DFT results

With r²SCAN, we obtain for ThMn2GaGe in I4mm a shear modulus of 61 GPa and a Young's modulus of 150 GPa. Calculations on Zr3Ru2Cu in P4/mmm with r²SCAN yield a shear modulus of 68.5 GPa, a Young's modulus of 181 GPa, a Poisson ratio of 0.32, a density of 8.62 g/cm³, a hydrostatic bulk modulus of 164 GPa and a universal anisotropy index of 0.14. With r²SCAN+U+rVV10, we obtain for CsMnCl3 in Pm-3m a shear modulus of 21.8 GPa, a Young's modulus of 54.8 GPa, a Poisson ratio of 0.26, a density of 3.70 g/cm³, a hydrostatic bulk modulus of 37.7 GPa and a universal anisotropy index of 0.00. Measurements on CsMnCl3 (CsMnCl3 I (rhombohedral, 9-layer), R-3m) find a density of 3.48 g/cm³ (immersion). With r²SCAN+rVV10, we obtain for C22H32Na2O16 in P-1 a shear modulus of 9.2 GPa, a Young's modulus of 24.3 GPa, a Poisson ratio of 0.32, a density of 1.52 g/cm³, a hydrostatic bulk modulus of 18.9 GPa and a universal anisotropy index of 2.7. Calculations on Hf2ON2 in I4/mmm with r²SCAN yield a shear modulus of 45.5 GPa, a Young's modulus of 125 GPa, a Poisson ratio of 0.38, a density of 7.70 g/cm³, a hydrostatic bulk modulus of 167 GPa and a universal anisotropy index of 3.1. Calculations on PdCu5Si2 in Immm with r²SCAN yield a shear modulus of 58.1 GPa, a Young's modulus of 156 GPa, a Poisson ratio of 0.34, a density of 8.14 g/cm³, a hydrostatic bulk modulus of 162 GPa and a universal anisotropy index of 0.31. With r²SCAN+rVV10, we obtain for Cs4RbBr5 in Immm a shear modulus of 5.8 GPa, a Young's modulus of 15.4 GPa, a Poisson ratio of 0.32, a density of 3.69 g/cm³, a hydrostatic bulk modulus of 14.0 GPa and a universal anisotropy index of 5.8. Calculations on SrNd2O4 in Pnma with r²SCAN yield a shear modulus of 50 GPa and a Young's modulus of 126 GPa. Calculations on MnPdF6 in R-3 with r²SCAN+U yield a shear modulus of 28 GPa and a Young's modulus of 66 GPa. With r²SCAN, we obtain for Pd5SnSb in P4/mmm a shear modulus of 39.5 GPa, a Young's modulus of 109 GPa, a Poisson ratio of 0.38, a density of 10.6 g/cm³, a hydrostatic bulk modulus of 150 GPa and a universal anisotropy index of 0.97. Calculations on Sr3InP3 in Cmce with r²SCAN+rVV10 yield a shear modulus of 21.3 GPa, a Young's modulus of 56.0 GPa, a Poisson ratio of 0.31, a density of 3.95 g/cm³, a hydrostatic bulk modulus of 49.4 GPa and a universal anisotropy index of 0.87. Experimentally, Sr3InP3 (orthorhombic, Pnma) has a density of 4.06 g/cm³ (X-ray density). Calculations on Mg2Cu2In in C2/m with r²SCAN yield a shear modulus of 30.9 GPa, a Young's modulus of 81.2 GPa, a Poisson ratio of 0.31, a density of 5.49 g/cm³, a hydrostatic bulk modulus of 70.1 GPa and a universal anisotropy index of 1.1. With r²SCAN, we obtain for CdGa4P4S in R3m a shear modulus of 46 GPa and a Young's modulus of 117 GPa. With r²SCAN, we obtain for La2GaGe in Amm2 a shear modulus of 39.7 GPa, a Young's modulus of 97.5 GPa, a Poisson ratio of 0.23, a density of 6.32 g/cm³, a hydrostatic bulk modulus of 59.3 GPa and a universal anisotropy index of 0.36. Calculations on Ba24Sr11InO36 in Pm with r²SCAN yield a shear modulus of 39 GPa and a Young's modulus of 99 GPa. With r²SCAN, we obtain for Pd6GaAl in Cmmm a shear modulus of 59.8 GPa, a Young's modulus of 161 GPa, a Poisson ratio of 0.34, a density of 10.4 g/cm³, a hydrostatic bulk modulus of 171 GPa and a universal anisotropy index of 0.38.